Computed values

CoK$_{2}$F$_{2}$Br$_{2}$ [C2/m] was studied in r2SCAN, where its unit cell volume (Z = 2) equals 316.0 Å³ and its volume per atom equals 22.57 Å³.
Within SevenNet-l3i5+D3(BJ) (machine-learned potential), MgTiO3 [P4mm] is found to have a cell volume (5 atoms) of 62.27 Å³.
Within PBEsol, Hf4MnGa [P4/mcc] is found to have a unit-cell volume of 222.4 Å³ and a number of formula units Z of 2.
Within r2SCAN, Nb2CN [Pmmn] is found to have a volume of the unit cell of 88.39 Å³, a number of atoms in the cell of 8 and a volume per atom of 11.05 Å³.
Within PBE, Cr4MnCoC2 [Pmc21] is found to have a volume of the unit cell (16 atoms) of 152.0 Å³.
SrBPF$_{10}$ [P-62m] was studied in PET-MAD-S 1.6 (machine-learned potential), where its volume of the unit cell (Z = 3) equals 512.4 Å³.
Within MACE-MPA-0+D3(BJ) (machine-learned potential), ZrS$_{2}$ (zirconium disulfide) [R-3m] is found to have a unit cell volume (hexagonal axes, Z = 3) of 204.6 Å³ and a volume per atom of 22.73 Å³.
HgCdSSe [P3m1] was studied in PBE, where its cell volume equals 113.7 Å³ and its number of formula units Z equals 1.
Within optB88-vdW, MoRh2 [Cmcm] is found to have a unit-cell volume (12 atoms) of 173.7 Å³.
Within rMS-RPBEl, Ga$_{3}$Al$_{2}$N$_{4}$P [Imm2] is found to have a cell volume V of 255.2 Å³ and a number of formula units Z of 2.
GaIn$_{2}$BSb$_{4}$ [Pm] was studied in r2SCAN, where its volume of the unit cell equals 232.2 Å³, its number of formula units Z equals 1 and its volume per atom equals 29.02 Å³.
Within Stillinger-Weber (force field), CdSe (cadmium selenide) [R3m] is found to have a unit cell volume (hexagonal axes, Z = 12) of 664.3 Å³.
Ni$_{5}$Ru$_{3}$ [Cmmm] was studied in PBEsol, where its volume of the conventional unit cell equals 184.6 Å³ and its number of formula units Z equals 2.
Within PBE+D3(BJ), SiC (silicon carbide) [P-6m2] is found to have a unit cell volume of 17.72 Å³ and a number of atoms in the cell of 2.
Within r2SCAN, AuAgRb$_{2}$Te$_{2}$ [P-6m2] is found to have a unit cell volume of 205.0 Å³ and a number of atoms in the cell of 6.
Within HSE06, Mo$_{2}$LaGe$_{2}$C [P4/mmm] is found to have a unit cell volume (Z = 1) of 100.5 Å³.